Calculated properties

formula	space group	system	functional	result
titanium antimonide Ti3Sb	Pm-3n	(100) facet, terminated by a half-occupied layer of Ti over Ti2Sb	r2SCAN	work function 3.39 eV
lithium silver cobalt fluoride LiAgCo2F8	Cmmm	-	r²SCAN+U	energy above the convex hull 33 meV/atom; ρ_calc 4.38 g cm⁻³
LaAsTe	P4/nmm	-	AM05	DOS within ~0.2 eV of E_F 0.349 states/eV per atom
Zr6CuGa2	P-62m	-	r2SCAN	unscreened Drude ħω_p 3.99 eV; minimum principal-axis bare plasma energy ħω_p,min 2.46 eV; lowest plasmon energy 15.88 eV; plasmonic quality factor −ε_1/ε_2 at 633 nm 0.03; α_s (opaque sample) 42 %; visible light transmittance of a 10 nm film 23 %
gold cobalt sulfide AuCoS2	R-3m	Rh(Co), site fraction 1/7	MN15	computed largest energy gap near the Fermi level 2.708 eV; computed HOMO-LUMO energy gap ΔE_HL 2.708 eV
gallium aluminum nitride GaAl3N4	P-43m	neutral v(Al), under aluminum-rich conditions	r2SCAN	formation energy E_f 9.40 eV
K4PbSi2Se6	C2	-	r²SCAN+rVV10	energy above the convex hull 0.0 meV/atom; E_coh per atom 3.60 eV per atom; ρ_calc 3.90 g cm⁻³; formation energy per atom including spin-orbit coupling -1.068 eV per atom
rhombohedral MgTiO3(0001) on hexagonal WS2(0001)	-	-	r²SCAN+rVV10	separation work 0.460 J/m^2; minimum atom–atom distance between film and substrate 2.69 Å; interfacial dipole -0.172 eV